DFT results

Compound  Symmetry  Method  Result
BaPb  P63/mmc  PBEsol  cell volume (Z = 2) 175.3 Å³; volume per atom 43.83 Å³
YMg2La  No. 225  PBEsol  cell volume (16 atoms) 450.9 Å³
CaCuBi  No. 186  MACE-MPA-0 (machine-learned potential)  cell volume 143.4 Å³; number of atoms in the cell 6; volume per atom 23.90 Å³
RbCdIrBr5Cl  No. 1  TM  cell volume 296.9 Å³; number of formula units Z 1
Rb2SiO3  Cmcm  r2SCAN  cell volume (24 atoms) 441.1 Å³
LiNbIrIn  F-43m  HSE06  cell volume 250.6 Å³; number of formula units Z 4
Sr2NbN3  No. 15  r2SCAN  cell volume (48 atoms) 849.6 Å³
In3GaSbAs3  No. 38  r2SCAN  cell volume 457.1 Å³; number of formula units Z 2; volume per atom 28.57 Å³
IrPdCoNiSi2  No. 25  HSE12  cell volume 72.47 Å³; number of formula units Z 1
Cs2CdZrO4  No. 82  LDA  cell volume (16 atoms) 328.8 Å³; volume per atom 20.55 Å³
Y6ScInN8  C2/m  PBEsol  cell volume (32 atoms) 438.2 Å³
Al3TiN4  No. 221  r2SCAN  cell volume 69.36 Å³; number of atoms in the cell 8
NbMoS4  P-6m2  r2SCAN+rVV10  cell volume (Z = 1) 113.3 Å³
ordered Hg0.5Zn0.5Te  No. 160  PBEsol  cell volume (hexagonal axes, 12 atoms) 374.3 Å³; volume per atom 31.19 Å³
GdCoGa5  P4/mmm  r2SCAN  cell volume 119.7 Å³; number of atoms in the cell 7
PbSi7C8  P3m1  MACE-MPA-0 (machine-learned potential)  cell volume 184.7 Å³; number of formula units Z 1; volume per atom 11.55 Å³
Nb5Mo  No. 65  TM  cell volume 208.7 Å³; number of atoms in the cell 12; volume per atom 17.39 Å³
MgHg2ZnTe4  No. 160  r2SCAN  cell volume (hexagonal axes) 798.7 Å³; number of formula units Z 3
La6MoO12  No. 148  PET-OMAD-S (machine-learned potential)  cell volume (hexagonal axes) 923.7 Å³; number of formula units Z 3; volume per atom 16.20 Å³
Ca6S5  No. 12  PBEsol  cell volume 531.7 Å³; number of formula units Z 2; volume per atom 24.17 Å³
TaZnBi  No. 139  LDA  cell volume 239.8 Å³; number of formula units Z 4
Sb(BF4)F4  No. 63  r2SCAN+rVV10  cell volume (Z = 4) 512.8 Å³
ordered Hg0.125Zn0.875Se0.5S0.5  No. 6  PBE  cell volume (16 atoms) 362.6 Å³; volume per atom 22.66 Å³
RbFe2Se3  No. 63  r2SCAN+rVV10  cell volume 621.8 Å³; number of atoms in the cell 24